First-principles data

formula & space group & theory & remark & net moment [μB/formula unit] \\
\hline
LiSrAs (lithium strontium arsenide) & #194 & r2SCAN meta-GGA & - & 0.00 \\
RbPrCdSe3 & Cmcm & DFT (PBEsol) & other calculations of this phase find no net moment & 2.00 \\